{"formula": "In5As3Se3(010) slab", "sg": "Cm", "xc": "r2SCAN+rVV10", "γ_surf [J/m^2]": 0.63}
{"formula": "LiIn3AlAs3Se2", "sg": "Imm2", "xc": "r2SCAN+rVV10", "formation energy from the elements [eV/atom]": -0.67}